First-principles data

SrGa2O4 (strontium gallate) (Pnma)
functional: r²SCAN
largest principal effective mass of holes: 6.54 mₑ
splitting between the top two valence bands at the VBM: 0.13 eV
smallest splitting between the lowest and next conduction bands near the conduction band minimum: 1.27 eV
minimum VB1–VB2 splitting over states near the VBM: 0.00 eV
energy of the lowest opposite-spin conduction state above the conduction band minimum: 0.00 eV
energy separation between the VBM and the opposite-spin valence band edge: 0.00 eV

CsHgScI6 (I-4)
functional: r2SCAN+rVV10
largest principal effective mass of holes: 3.38 mₑ
splitting between the top two valence bands at the VBM: 0.00 eV
smallest splitting between the lowest and next conduction bands near the conduction band minimum: 1.52 eV
minimum VB1–VB2 splitting over states near the VBM: 0.00 eV

TlCrSn2Se6 (P-31m)
functional: r2SCAN+rVV10
largest principal effective mass of holes: 1.69 mₑ
valence-band DOS effective mass: 1.57 mₑ
splitting between the top two valence bands at the VBM: 0.31 eV
minimum VB1–VB2 splitting over states near the VBM: 0.18 eV

ordered LuOI0.5Br0.5 (R-3m)
functional: r²SCAN
remark: or more
largest principal effective mass of holes: 50 mₑ

PdZr2SeS3 (Pm)
functional: r²SCAN
largest principal effective mass of holes: 2.89 mₑ
valence-band DOS effective mass: 1.18 mₑ
splitting between the top two valence bands at the VBM: 0.08 eV
minimum VB1–VB2 splitting over states near the VBM: 0.08 eV

PbIn2S4 (Pnma)
functional: r²SCAN
largest principal effective mass of holes: 2.45 mₑ
splitting between the top two valence bands at the VBM: 0.30 eV
smallest splitting between the lowest and next conduction bands near the conduction band minimum: 0.00 eV
minimum VB1–VB2 splitting over states near the VBM: 0.00 eV
energy of the lowest opposite-spin conduction state above the conduction band minimum: 0.00 eV
energy separation between the VBM and the opposite-spin valence band edge: 0.00 eV

Ag2HgAl2Se5 (C2)
functional: r²SCAN
largest principal effective mass of holes: 2.58 mₑ
valence-band DOS effective mass: 3.48 mₑ
splitting between the top two valence bands at the VBM: 0.13 eV
minimum VB1–VB2 splitting over states near the VBM: 0.07 eV

MgZnAs4 (F222)
functional: r²SCAN
largest principal effective mass of holes: 0.94 mₑ
valence-band DOS effective mass: 0.37 mₑ
splitting between the top two valence bands at the VBM: 0.62 eV
minimum VB1–VB2 splitting over states near the VBM: 0.51 eV
mean effective mass m* of the heavier charge carrier: 0.34 mₑ

SbSeI (Pnma)
functional: r²SCAN
largest principal effective mass of holes: 1.37 mₑ
splitting between the top two valence bands at the VBM: 0.09 eV
smallest splitting between the lowest and next conduction bands near the conduction band minimum: 0.00 eV
minimum VB1–VB2 splitting over states near the VBM: 0.00 eV

Cs3Mn2GeCl9 (P6_3/mmc)
functional: r2SCAN+rVV10
largest principal effective mass of holes: 4.85 mₑ
splitting between the top two valence bands at the VBM: 0.07 eV
smallest splitting between the lowest and next conduction bands near the conduction band minimum: 0.00 eV
minimum VB1–VB2 splitting over states near the VBM: 0.00 eV
energy of the lowest opposite-spin conduction state above the conduction band minimum: 0.00 eV
energy separation between the VBM and the opposite-spin valence band edge: 0.00 eV

KMn4As3 (R-3m)
functional: r2SCAN+rVV10
remark: or more
largest principal effective mass of holes: 50 mₑ

InTeI (P6_3mc)
functional: r2SCAN+rVV10
largest principal effective mass of holes: 2.23 mₑ
splitting between the top two valence bands at the VBM: 0.00 eV
smallest splitting between the lowest and next conduction bands near the conduction band minimum: 0.63 eV
minimum VB1–VB2 splitting over states near the VBM: 0.00 eV

tetragonal calcium tungstate
functional: r²SCAN
largest principal effective mass of holes: 18.62 mₑ
splitting between the top two valence bands at the VBM: 0.00 eV
smallest splitting between the lowest and next conduction bands near the conduction band minimum: 0.16 eV
minimum VB1–VB2 splitting over states near the VBM: 0.00 eV
mean effective mass m* of the heavier charge carrier: 3.73 mₑ
ratio of the larger to the smaller of the average electron and hole effective masses: 1.16

orthorhombic BaCu2Se2
functional: r2SCAN+rVV10
largest principal effective mass of holes: 1.64 mₑ
splitting between the top two valence bands at the VBM: 0.24 eV
smallest splitting between the lowest and next conduction bands near the conduction band minimum: 0.05 eV
minimum VB1–VB2 splitting over states near the VBM: 0.15 eV
energy of the lowest opposite-spin conduction state above the conduction band minimum: 0.00 eV
energy separation between the VBM and the opposite-spin valence band edge: 0.00 eV

La2GeI2 (P-3m1)
functional: r2SCAN+rVV10
largest principal effective mass of holes: 20.18 mₑ
splitting between the top two valence bands at the VBM: 0.00 eV
smallest splitting between the lowest and next conduction bands near the conduction band minimum: 1.63 eV
minimum VB1–VB2 splitting over states near the VBM: 0.00 eV
energy of the lowest opposite-spin conduction state above the conduction band minimum: 0.00 eV
energy separation between the VBM and the opposite-spin valence band edge: 0.00 eV

ZnIn2Se3S (Amm2)
functional: r²SCAN
largest principal effective mass of holes: 5.72 mₑ
splitting between the top two valence bands at the VBM: 0.54 eV
smallest splitting between the lowest and next conduction bands near the conduction band minimum: 0.78 eV
minimum VB1–VB2 splitting over states near the VBM: 0.44 eV

barium monoferrite (BaFe2S4)
functional: r²SCAN
largest principal effective mass of holes: 5.37 mₑ
splitting between the top two valence bands at the VBM: 0.60 eV
smallest splitting between the lowest and next conduction bands near the conduction band minimum: 0.06 eV
minimum VB1–VB2 splitting over states near the VBM: 0.20 eV

InS (indium monosulfide) (C2/m)
functional: r2SCAN+rVV10
largest principal effective mass of holes: 0.91 mₑ
valence-band DOS effective mass: 0.70 mₑ
splitting between the top two valence bands at the VBM: 1.40 eV
minimum VB1–VB2 splitting over states near the VBM: 1.11 eV

CsSnCl3 (cesium tin chloride) (R-3c)
functional: r2SCAN+rVV10
largest principal effective mass of holes: 0.13 mₑ
splitting between the top two valence bands at the VBM: 3.00 eV
smallest splitting between the lowest and next conduction bands near the conduction band minimum: 0.06 eV
minimum VB1–VB2 splitting over states near the VBM: 3.00 eV
maximum electron or hole effective mass over all directions: 0.48 mₑ

PbBi4Te7 (P-3m1)
functional: r²SCAN
largest principal effective mass of holes: 0.88 mₑ
splitting between the top two valence bands at the VBM: 0.25 eV
smallest splitting between the lowest and next conduction bands near the conduction band minimum: 0.14 eV
minimum VB1–VB2 splitting over states near the VBM: 0.08 eV
conduction-band complexity factor from r2SCAN: 0.90

B2SeS (R-3m)
functional: r²SCAN
largest principal effective mass of holes: 2.07 mₑ
valence-band DOS effective mass: 1.15 mₑ
splitting between the top two valence bands at the VBM: 0.82 eV
minimum VB1–VB2 splitting over states near the VBM: 0.71 eV
limited conduction-band density-of-states mass: 2.68 mₑ

CaNb2O4 (Pbcm)
functional: r²SCAN
largest principal effective mass of holes: 1.29 mₑ
splitting between the top two valence bands at the VBM: 0.46 eV
smallest splitting between the lowest and next conduction bands near the conduction band minimum: 0.19 eV
minimum VB1–VB2 splitting over states near the VBM: 0.23 eV
energy of the lowest opposite-spin conduction state above the conduction band minimum: 0.00 eV
energy separation between the VBM and the opposite-spin valence band edge: 0.00 eV

Tl3VO4 (thallium(I) orthovanadate) (Imm2)
functional: r2SCAN+rVV10
largest principal effective mass of holes: 1.61 mₑ
splitting between the top two valence bands at the VBM: 1.44 eV
smallest splitting between the lowest and next conduction bands near the conduction band minimum: 0.69 eV
minimum VB1–VB2 splitting over states near the VBM: 1.14 eV
energy of the lowest opposite-spin conduction state above the conduction band minimum: 0.00 eV
energy separation between the VBM and the opposite-spin valence band edge: 0.00 eV

Cu2FeGaTe4 (P-4m2)
functional: r2SCAN+rVV10
largest principal effective mass of holes: 3.71 mₑ
splitting between the top two valence bands at the VBM: 0.00 eV
smallest splitting between the lowest and next conduction bands near the conduction band minimum: 0.04 eV
minimum VB1–VB2 splitting over states near the VBM: 0.00 eV

NaMnP (P4/nmm)
functional: r2SCAN+rVV10
largest principal effective mass of holes: 19.65 mₑ
splitting between the top two valence bands at the VBM: 0.00 eV
smallest splitting between the lowest and next conduction bands near the conduction band minimum: 0.00 eV
minimum VB1–VB2 splitting over states near the VBM: 0.00 eV

scheelite-type lead molybdate
functional: r²SCAN
largest principal effective mass of holes: 3.64 mₑ
splitting between the top two valence bands at the VBM: 0.61 eV
smallest splitting between the lowest and next conduction bands near the conduction band minimum: 0.44 eV
minimum VB1–VB2 splitting over states near the VBM: 0.20 eV

stannite copper manganese tin sulfide
functional: r2SCAN+rVV10
largest principal effective mass of holes: 1.41 mₑ
splitting between the top two valence bands at the VBM: 0.07 eV
smallest splitting between the lowest and next conduction bands near the conduction band minimum: 1.15 eV
minimum VB1–VB2 splitting over states near the VBM: 0.01 eV

Rb2HfBr6 (P-3m1)
functional: r2SCAN+rVV10
largest principal effective mass of holes: 2.23 mₑ
splitting between the top two valence bands at the VBM: 0.25 eV
smallest splitting between the lowest and next conduction bands near the conduction band minimum: 0.00 eV
minimum VB1–VB2 splitting over states near the VBM: 0.00 eV
mean effective mass m* of the heavier charge carrier: 2.40 mₑ
ratio of the larger to the smaller of the average electron and hole effective masses: 1.19

TlInF6 (R-3)
functional: r²SCAN
largest principal effective mass of holes: 5.08 mₑ
splitting between the top two valence bands at the VBM: 0.00 eV
smallest splitting between the lowest and next conduction bands near the conduction band minimum: 5.00 eV
minimum VB1–VB2 splitting over states near the VBM: 0.00 eV

Sc2Sn3S7 (C2/m)
functional: r2SCAN+rVV10
largest principal effective mass of holes: 2.14 mₑ
splitting between the top two valence bands at the VBM: 0.16 eV
smallest splitting between the lowest and next conduction bands near the conduction band minimum: 0.87 eV
minimum VB1–VB2 splitting over states near the VBM: 0.06 eV

YCuTe2 (P3m1)
functional: r2SCAN+rVV10
largest principal effective mass of holes: 0.60 mₑ
splitting between the top two valence bands at the VBM: 0.02 eV
smallest splitting between the lowest and next conduction bands near the conduction band minimum: 1.68 eV
minimum VB1–VB2 splitting over states near the VBM: 0.00 eV
complexity factor Nv*K* for electrons: 4.8

demicheleite-(Br) (bismuth sulfobromide)
functional: r²SCAN
largest principal effective mass of holes: 2.37 mₑ
splitting between the top two valence bands at the VBM: 0.33 eV
smallest splitting between the lowest and next conduction bands near the conduction band minimum: 0.00 eV
minimum VB1–VB2 splitting over states near the VBM: 0.00 eV